At the r²SCAN level, Sr3NiAg (C2/m) shows a cell volume of 713.0 Å³, a number of formula units Z of 4 and a volume per atom of 35.65 Å³.
According to r²SCAN, In₅AlN₃As₃ (P31m) has a cell volume of 244.6 Å³ and a number of atoms in the cell of 12.
At the r2SCANh level, layered LCO (R-3m) shows a cell volume (hexagonal axes, Z = 3) of 94.44 Å³.
At the PET-OMat-S (machine-learned potential) level, CdZnTe₂ (R3m) shows a cell volume (hexagonal axes) of 394.7 Å³, a number of atoms in the cell of 12 and a volume per atom of 32.89 Å³.
According to r2SCAN+rVV10, Ag5SbPON (Pmma) has a cell volume of 331.9 Å³ and a number of atoms in the cell of 18.
At the GGA-PBEsol level, Sr₂SeTe (P4/mmm) shows a cell volume of 132.2 Å³ and a number of atoms in the cell of 4.
At the PW91 level, CaCl2-type calcium bromide shows a cell volume of 201.0 Å³ and a number of formula units Z of 2.
According to r²SCAN, V₂CrCo (P4/mmm) (remark: doubtful) has a cell volume (4 atoms) of 48.38 Å³.
At the PET-MAD-S 1.6 (machine-learned potential) level, InGa₂AlSb₄ (Pmm2) shows a cell volume of 244.3 Å³, a number of formula units Z of 1 and a volume per atom of 30.53 Å³.
At the r²SCAN level, Li₂TaGa (P4mm) shows a cell volume of 65.52 Å³, a number of formula units Z of 1 and a volume per atom of 16.38 Å³.
At the vdW-DF3-opt2 level, aluminum oxide (R3m) shows a cell volume (hexagonal axes) of 138.5 Å³, a number of atoms in the cell of 15 and a volume per atom of 9.236 Å³.
At the r²SCAN level, Cs₂Pt₄Ge₃Si (Pnma) shows a cell volume (40 atoms) of 1040 Å³.
At the r²SCAN level, Sc₂RuZn₃ (P6₃/mmc) shows a cell volume (Z = 2) of 194.3 Å³.
According to SevenNet-l3i5 (machine-learned potential), Zn₄Pd₂GaAl (P-6m2) has a cell volume (8 atoms) of 126.7 Å³ and a volume per atom of 15.84 Å³.
According to rVV10, LiMn₃S₄F₂ (P-3m1) has a cell volume (10 atoms) of 161.0 Å³.
At the DFT-LDA level, Cu₃InRh₂O₆ (C2/m) shows a cell volume of 283.9 Å³, a number of atoms in the cell of 24 and a volume per atom of 11.83 Å³.
At the GGA-PBEsol level, CaY₂O₂ (I4/mmm) shows a cell volume (Z = 2) of 254.4 Å³.
According to MACE-MPA-0 (machine-learned potential), La₃Sb₅O₁₂ (I-43m) has a cell volume of 1454 Å³ and a number of formula units Z of 4.
According to mBEEF, Ca₃Mg₂Al (P4/mmm) has a cell volume of 177.7 Å³ and a number of formula units Z of 1.
At the DFT-LDA level, GaAg (Pm-3m) shows a cell volume of 32.42 Å³ and a number of formula units Z of 1.
According to r²SCAN, RuIr₄Pd₂Hg₂CdGa₆ (Pmm2) has a cell volume of 248.2 Å³ and a number of atoms in the cell of 16.
At the r2SCAN-L level, ruthenium dinitride (Pnnm) shows a cell volume of 54.69 Å³ and a number of formula units Z of 2.
According to GGA-PBE, Pb₃S₂Se (Imm2) has a cell volume of 338.0 Å³, a number of formula units Z of 2 and a volume per atom of 28.17 Å³.
At the r²SCAN level, Sr₃TiIrO₇ (I4mm) shows a cell volume of 313.4 Å³ and a number of atoms in the cell of 24.